TiV<sub>2</sub>NbO<sub>8</sub> (Cmmm, no. 65) by HSEsol (remark: another spin order may be lower) => magnetic moment per formula unit 3.0 μB
In<sub>3</sub>AlSb<sub>4</sub> (P-43m, no. 215) by r2SCAN+rVV10 => net magnetic moment 0.00 μB/formula unit
Lu2IrPt (Fm-3m) by PBE => total magnetic moment 0.00 μB per formula unit
YTi<sub>4</sub>N<sub>5</sub> (C2/m, no. 12) by r²SCAN => total spin moment 0.00 μB per formula unit
Bi16O25 (I-42m) by r2SCAN+rVV10 => net moment 2.00 μB/formula unit
Mg<sub>8</sub>ZnN<sub>6</sub> (P6<sub>3</sub>/mcm, no. 193) by r²SCAN => total magnetic moment per formula unit 0.00 μB
Y<sub>4</sub>InN<sub>5</sub> (R3m, no. 160) by r²SCAN => magnetic moment per formula unit 0.00 μB
SnGe7P16 (P2/m) by r²SCAN => total magnetic moment 0.00 μB/formula unit
VFe<sub>3</sub>As<sub>4</sub> (Pm, no. 6) by r²SCAN => net magnetic moment 3.06 μB per formula unit
half-Heusler TiCoSb by r²SCAN => magnetic moment per formula unit 0.00 μB
BaVP<sub>2</sub>O<sub>8</sub> (C2/c, no. 15) by r²SCAN (remark: another spin order may be lower) => net magnetic moment 1.00 μB per formula unit
V<sub>2</sub>Fe<sub>8</sub>C (Cmmm, no. 65) by r²SCAN => net moment 18.6 μB/formula unit